Simulation summary

When Ba4GeAs [P4/mmm, No. 123] is calculated with GGA-PBEsol, the cell volume (Z = 1) is 237.5 Å³.
When Ti2SiN [R-3m, No. 166] is calculated with GGA-PBE, the unit cell volume (hexagonal axes) is 151.7 Å³ and the number of atoms in the cell is 12.
We ran r2SCANh on Li2PoS3 [C2/c] and found that its cell volume (48 atoms) is 956.6 Å³.
We ran LDA+SOC on PdGa6 [P4/mmm, No. 123] and found that its volume of the conventional unit cell (7 atoms) is 119.4 Å³ and its volume per atom is 17.06 Å³.
When MoSi3C4 [P3m1, No. 156] is calculated with GFN1-xTB (tight binding), the volume of the unit cell is 95.93 Å³, the number of atoms in the cell is 8 and the volume per atom is 11.99 Å³.
When InGaAsSb [Pm] is calculated with PET-OMat-S (machine-learned potential), the volume of the conventional unit cell (8 atoms) is 239.2 Å³ and the volume per atom is 29.91 Å³.
When tantalum monophosphide [I4_1md, No. 109] is calculated with mBEEF, the unit-cell volume is 122.7 Å³, the number of atoms in the cell is 8 and the volume per atom is 15.34 Å³.
When μ-Ta7Ni6 is calculated with r²SCAN, the volume of the unit cell (hexagonal axes, Z = 3) is 555.8 Å³.
When Zn7BeSe7Te [P3m1, No. 156] is calculated with HSE, the unit-cell volume (16 atoms) is 369.4 Å³.
When rock-salt MgSe [Fm-3m] is calculated with PET-OMAD-S (machine-learned potential), the cell volume V is 161.6 Å³ and the number of formula units Z is 4.
When BaCaSc4O8 [F-43m, No. 216] is calculated with GGA-PBEsol, the unit cell volume is 785.1 Å³ and the number of atoms in the cell is 56.
When SrMgZrPt2 [I-4m2, No. 119] is calculated with vdW-DF2, the conventional cell volume is 246.6 Å³ and the number of formula units Z is 2.
We ran r²SCAN on Ca3Mg2NbO6 [C2, No. 5] and found that its unit-cell volume is 285.1 Å³ and its number of atoms in the cell is 24.
When YCo4P3 [P4/mmm, No. 123] is calculated with GGA-PBE, the unit cell volume is 103.0 Å³ and the number of atoms in the cell is 8.
We ran r²SCAN on Na2AgZn2TaO6 [C2/m, No. 12] and found that its unit cell volume is 275.0 Å³ and its number of atoms in the cell is 24.
When scandium orthoaluminate [R3m, No. 160] is calculated with GGA-PBE, the unit cell volume (hexagonal axes, 15 atoms) is 159.7 Å³.
We ran GGA-PBEsol on FeSnPb [Ima2, No. 46] and found that its unit cell volume (12 atoms) is 235.9 Å³.
When BaAgAuF6 [C2, No. 5] is calculated with HSE, the conventional cell volume (18 atoms) is 333.4 Å³ and the volume per atom is 18.52 Å³.
When NbB4 [P6_3/mmc, No. 194] is calculated with HISS+SOC, the unit cell volume (10 atoms) is 86.07 Å³ and the volume per atom is 8.607 Å³.
When elemental gallium [Cmcm, No. 63] is calculated with WC, the cell volume is 73.00 Å³, the number of atoms in the cell is 4 and the volume per atom is 18.25 Å³.
We ran r2SCAN+rVV10 on Pd3Te4 [R-3m, No. 166] and found that its unit cell volume (hexagonal axes, 21 atoms) is 492.4 Å³.
When rutile titanium(IV) oxide [P4_2/mnm, No. 136] is calculated with r2SCAN+U, the unit cell volume (Z = 2) is 62.70 Å³.
When PbAs2O6 [P-31m, No. 162] is calculated with HSE, the conventional cell volume is 114.2 Å³ and the number of formula units Z is 1.
We ran SevenNet-l3i5 (machine-learned potential) on barium sulphite [Pnma, No. 62] and found that its unit-cell volume is 342.7 Å³ and its number of formula units Z is 4.